First-principles data

compound; space group; functional; result
Sr2CrWO6; I4/mmm, No. 139; r²SCAN+U; "modulus of the chromium nuclear quadrupole coupling e²Qq/h 4.16 MHz; maximum chromium nuclear quadrupole resonance (NQR) frequency 2.08 MHz; zz component of the W electric-field-gradient tensor in its principal axis system 7.83 ×10²¹ V/m²; asymmetry parameter η of the W EFG tensor 0.00"
Cs3Zn2CoF9; R-3m, No. 166; r²SCAN+U; "modulus of the cobalt nuclear quadrupole coupling e²Qq/h 102 MHz; maximum cobalt nuclear quadrupole resonance (NQR) frequency 21.9 MHz"
C13H13BrO4S; P-1; r²SCAN+rVV10; "modulus of the bromine nuclear quadrupole coupling e²Qq/h 545 MHz; maximum bromine nuclear quadrupole resonance (NQR) frequency 273 MHz"
HfTaCAs; P6_3mc, No. 186; r²SCAN; "modulus of the tantalum nuclear quadrupole coupling e²Qq/h 428 MHz; maximum tantalum nuclear quadrupole resonance (NQR) frequency 91.7 MHz; zz component of the C electric-field-gradient tensor in its principal axis system 0.08 ×10²¹ V/m²; asymmetry parameter η of the C EFG tensor 0.00; zz component of the As electric-field-gradient tensor in its principal axis system -2.27 ×10²¹ V/m²; asymmetry parameter η of the As EFG tensor 0.00"
CsSrYBr6; P-31c, No. 163; r²SCAN+rVV10; "modulus of the bromine nuclear quadrupole coupling e²Qq/h 55.4 MHz; maximum bromine nuclear quadrupole resonance (NQR) frequency 29.5 MHz"
ordered Ba0.5Sr0.5PtGa; P-3m1, No. 164; r²SCAN; "modulus of the strontium nuclear quadrupole coupling e²Qq/h 35.9 MHz; maximum strontium nuclear quadrupole resonance (NQR) frequency 5.98 MHz; zz component of the Ga electric-field-gradient tensor in its principal axis system 12.9 ×10²¹ V/m²; asymmetry parameter η of the Ga EFG tensor 0.00; modulus of the gallium nuclear quadrupole coupling e²Qq/h 53.5 MHz; maximum gallium nuclear quadrupole resonance (NQR) frequency 26.7 MHz"
Zr2Pd9Cu; P4/mmm; r²SCAN; "modulus of the copper nuclear quadrupole coupling e²Qq/h 2.25 MHz; maximum copper nuclear quadrupole resonance (NQR) frequency 1.12 MHz"
Rb2CaZnAs2; Ibam; r²SCAN+rVV10; "modulus of the calcium nuclear quadrupole coupling e²Qq/h 3.38 MHz; maximum calcium nuclear quadrupole resonance (NQR) frequency 0.724 MHz; zz component of the Zn electric-field-gradient tensor in its principal axis system -1.27 ×10²¹ V/m²; asymmetry parameter η of the Zn EFG tensor 0.95; modulus of the zinc nuclear quadrupole coupling e²Qq/h 3.73 MHz; maximum zinc nuclear quadrupole resonance (NQR) frequency 0.996 MHz"
La2AlVO6; P2_1/c, No. 14; r²SCAN+U; "modulus of the aluminum nuclear quadrupole coupling e²Qq/h 0.685 MHz; maximum aluminum nuclear quadrupole resonance (NQR) frequency 0.183 MHz; zz component of the V electric-field-gradient tensor in its principal axis system -7.67 ×10²¹ V/m²; asymmetry parameter η of the V EFG tensor 0.13; modulus of the vanadium nuclear quadrupole coupling e²Qq/h 9.64 MHz; maximum vanadium nuclear quadrupole resonance (NQR) frequency 2.06 MHz"
KCaAcBr6; P-31c; r²SCAN+rVV10; "modulus of the bromine nuclear quadrupole coupling e²Qq/h 50.6 MHz; maximum bromine nuclear quadrupole resonance (NQR) frequency 25.3 MHz"
ordered Hf0.5Ti0.5Se2; C2/m, No. 12; r²SCAN+rVV10; "modulus of the titanium nuclear quadrupole coupling e²Qq/h 10.2 MHz; maximum titanium nuclear quadrupole resonance (NQR) frequency 2.18 MHz"
HfTiAg; P4/nmm, No. 129; r²SCAN; "modulus of the titanium nuclear quadrupole coupling e²Qq/h 20.7 MHz; maximum titanium nuclear quadrupole resonance (NQR) frequency 4.43 MHz; zz component of the Ag electric-field-gradient tensor in its principal axis system -4.73 ×10²¹ V/m²; asymmetry parameter η of the Ag EFG tensor 0.01"
La2Hf2O5Te2; I4/mmm, No. 139; r²SCAN+rVV10; "modulus of the hafnium nuclear quadrupole coupling e²Qq/h 950 MHz; maximum hafnium nuclear quadrupole resonance (NQR) frequency 204 MHz; zz component of the Te electric-field-gradient tensor in its principal axis system 10.2 ×10²¹ V/m²; asymmetry parameter η of the Te EFG tensor 0.00"
ZrMo2Fe9; R-3m, No. 166; r²SCAN; "modulus of the molybdenum nuclear quadrupole coupling e²Qq/h 1.78 MHz; maximum molybdenum nuclear quadrupole resonance (NQR) frequency 0.535 MHz"
Sc2Mg2Zn; I4/mmm, No. 139; r²SCAN; "modulus of the magnesium nuclear quadrupole coupling e²Qq/h 0.397 MHz; maximum magnesium nuclear quadrupole resonance (NQR) frequency 0.119 MHz; zz component of the Zn electric-field-gradient tensor in its principal axis system 1.13 ×10²¹ V/m²; asymmetry parameter η of the Zn EFG tensor 0.00; modulus of the zinc nuclear quadrupole coupling e²Qq/h 3.32 MHz; maximum zinc nuclear quadrupole resonance (NQR) frequency 0.997 MHz"
ScCo2RhB; P4/mmm, No. 123; r²SCAN; "modulus of the cobalt nuclear quadrupole coupling e²Qq/h 72.2 MHz; maximum cobalt nuclear quadrupole resonance (NQR) frequency 15.5 MHz; zz component of the Rh electric-field-gradient tensor in its principal axis system -7.31 ×10²¹ V/m²; asymmetry parameter η of the Rh EFG tensor 0.00; zz component of the B electric-field-gradient tensor in its principal axis system 0.09 ×10²¹ V/m²; asymmetry parameter η of the B EFG tensor 0.00"
Sr3ZnNb2O9; P-3m1; r²SCAN; "modulus of the niobium nuclear quadrupole coupling e²Qq/h 7.65 MHz; maximum niobium nuclear quadrupole resonance (NQR) frequency 1.27 MHz"
SrNiIn3; Pnma, No. 62; r²SCAN; "modulus of the nickel nuclear quadrupole coupling e²Qq/h 6.44 MHz; maximum nickel nuclear quadrupole resonance (NQR) frequency 3.22 MHz"
Ba8PdAu2Zn; P2/m, No. 10; r²SCAN; "modulus of the zinc nuclear quadrupole coupling e²Qq/h 5.36 MHz; maximum zinc nuclear quadrupole resonance (NQR) frequency 1.42 MHz"
ScZrPtZn; Pmmm, No. 47; r²SCAN; "modulus of the zirconium nuclear quadrupole coupling e²Qq/h 26.4 MHz; maximum zirconium nuclear quadrupole resonance (NQR) frequency 7.91 MHz; zz component of the Zn electric-field-gradient tensor in its principal axis system 2.74 ×10²¹ V/m²; asymmetry parameter η of the Zn EFG tensor 0.80; modulus of the zinc nuclear quadrupole coupling e²Qq/h 8.09 MHz; maximum zinc nuclear quadrupole resonance (NQR) frequency 2.21 MHz"
LaPd4CuSb2; R-3m, No. 166; r²SCAN; "modulus of the copper nuclear quadrupole coupling e²Qq/h 0.660 MHz; maximum copper nuclear quadrupole resonance (NQR) frequency 0.330 MHz; zz component of the Sb electric-field-gradient tensor in its principal axis system -2.80 ×10²¹ V/m²; asymmetry parameter η of the Sb EFG tensor 0.00; modulus of the antimony nuclear quadrupole coupling e²Qq/h 36.7 MHz; maximum antimony nuclear quadrupole resonance (NQR) frequency 11.0 MHz"
Li2HfBr6; P-31c, No. 163; r²SCAN+rVV10; "modulus of the bromine nuclear quadrupole coupling e²Qq/h 89.1 MHz; maximum bromine nuclear quadrupole resonance (NQR) frequency 44.6 MHz"
ordered Zr0.5Ti1.5Mo; P4/mmm, No. 123; r²SCAN; "modulus of the molybdenum nuclear quadrupole coupling e²Qq/h 2.82 MHz; maximum molybdenum nuclear quadrupole resonance (NQR) frequency 0.845 MHz"
RbRu(NH3)6(ClO4)2Cl2; R-3; r²SCAN+rVV10; "modulus of the ruthenium nuclear quadrupole coupling e²Qq/h 255 MHz; maximum ruthenium nuclear quadrupole resonance (NQR) frequency 76.5 MHz; zz component of the N electric-field-gradient tensor in its principal axis system -3.56 ×10²¹ V/m²; asymmetry parameter η of the N EFG tensor 0.05; modulus of the nitrogen nuclear quadrupole coupling e²Qq/h 1.76 MHz; maximum nitrogen nuclear quadrupole resonance (NQR) frequency 1.34 MHz"